| compound | space group | system | observed | theory | remark | result |
|---|---|---|---|---|---|---|
| antifluorite K2Te (111) contacted by Fe2P-type Pd2Si (0001) | - | - | - | r2SCAN+rVV10 with HSE06 band edges | this method failed a lab check: a barrier's change between two metals on one substrate | electron barrier 0.95 eV; hole barrier 1.83 eV |
| tetragonal GdZnAsO | P4/nmm | (101) facet, top layer Gd, then ZnO | - | r²SCAN | - | moment within spheres of topmost atoms (Gd) 6.77 μB |
| CaPd(CO3)2 | R-3 | at 300 K | - | r²SCAN | - | frequency below which heat is carried in 100 nm grains (50%) 79 cm-1; frequency below which heat is carried in 100 nm grains (90%) 186 cm-1 |
| tetragonal Mg8In | I4/mmm | - | - | r²SCAN | - | bulk modulus 42 GPa |
| tetragonal SrMnSi | P4/nmm | - | - | r²SCAN | - | shear modulus 36.4 GPa; Young's modulus 86.7 GPa; Poisson ratio 0.19; density 4.03 g/cm³; hydrostatic bulk modulus 46.1 GPa; universal anisotropy index 0.73 |
| rhombohedral KGaAl2Br8 | R-3 | - | - | r2SCAN+rVV10 | - | electron effective mass 0.53 m_e |
| rhombohedral Hf3TiSe8 | R-3m | atomically thin sheet, 2 ML | - | rev-vdW-DF2 | - | surface ionization energy 5.51 eV |
| 3R-copper aluminum oxide | - | oxygen vacancy, in the growth limit that most favours this defect | - | r2SCAN with HSE06 band edges | further charges may be stable | formation energy with Fermi level at valence band top (charge +2) 2.73 eV; formation energy with Fermi level at valence band top (charge +1) 3.23 eV; formation energy with Fermi level at valence band top (charge 0) 4.33 eV |
| Sc2ZnN | Cmcm | - | - | r²SCAN | - | quadrupole coupling size (N) 0.218 MHz; highest NQR line (N) 0.178 MHz |
| rhombohedral InAl4N2As3 | R3m | - | - | r²SCAN | - | elastic Debye temperature 350.1 K |
| monoclinic Fr2SnSeS2 | C2/m | - | - | r2SCAN+rVV10 | - | mean Bader basin volume (Fr) 44.7 Å³; mean Bader basin volume (Sn) 19.8 Å³; mean Bader basin volume (Se) 44.8 Å³; mean Bader basin volume (S) 37.4 Å³ |
| trigonal potassium hexafluorogermanate | - | sulfur on the fluorine site | - | r2SCAN with HSE06 band edges | further charges may be stable | unpaired electrons (charge +3) 0.00; unpaired electrons (charge +1) 0.00; unpaired electrons (charge 0) 1; unpaired electrons (charge -1) 0.00 |
| NaSrHfSbO6 | F-43m | - | - | r2SCAN+SOC | - | valence split off energy 0.018 eV; valence spin splitting 0.00 meV; conduction spin splitting 0.00 meV |
| hexagonal Ti5Al3C | P63/mcm | - | - | PET-OMAD-S (machine-learned potential) | - | volume 14.9 Å³/atom |
| triclinic C9H11AlO2Se | P-1 | - | - | r2SCAN+rVV10 | - | electrons per atom (filled shells, O 2p) 4.7; band centre from the valence band top (filled shells, O 2p) -4.87 eV; electrons per atom (filled shells, Se 4p) 3.8; band centre from the valence band top (filled shells, Se 4p) -2.12 eV |
| trigonal ZnCo2F6 | P-31m | - | - | r2SCAN+U shifted to the HSE06 gap | - | refractive index at 589 nm (across c) 1.58; refractive index at 589 nm (along c) 1.54 |
| orthorhombic BaBiO2Cl | Cmcm | p-type carriers | - | HSE06+SOC | - | Seebeck coefficient at 900 K (doping 1e+18 per cm³) 761 μV/K; Seebeck coefficient at 900 K (doping 1e+19 per cm³) 562 μV/K; Seebeck coefficient at 900 K (doping 1e+20 per cm³) 364 μV/K; Seebeck coefficient at 900 K (doping 1e+21 per cm³) 165 μV/K |
| hexagonal Ga2P3O9F3 | P63/m | - | - | r²SCAN | - | calculated band gap 5.93 eV |
| orthorhombic CrBON | Pmc21 | - | - | r²SCAN | - | elastic constant (C44) 37.1 GPa; elastic constant (C55) 100 GPa; elastic constant (C66) 95.9 GPa |
| cubic RhAsS | P213 | 600 K | - | r²SCAN | - | frequency below which heat is carried in 100 nm grains (50%) 99 cm-1; frequency below which heat is carried in 100 nm grains (90%) 166 cm-1 |
| triclinic Zn3P2O8 | P-1 | -2.25% uniaxial deformation along [010] | - | MACE-MPA-0 (machine-learned potential) | - | energy relative to the unstrained cell 1.387 meV/atom; uniaxial stress, positive in tension -1.622 GPa |
| SrSnO3 | C2/c | - | SrSnO3 (perovskite, Pnma): density = 6.434 g/cm³ (from unit-cell volume) | r²SCAN | elastically unstable | density 5.55 g/cm³ |
| rhombohedral Ag8BiTe6 | R-3 | - | - | r2SCAN+rVV10 | - | volume 25.6 Å³/atom |
| triclinic SrPt2O4 | P-1 | - | - | r²SCAN | - | formation energy -1.45 eV/atom |